Calculated properties

When La5Ru2In (I4/mcm) is calculated with r2SCAN, the minimum lanthanum–ruthenium bond distance d_min is 2.86 Å and the minimum lanthanum–indium bond distance d_min is 3.48 Å.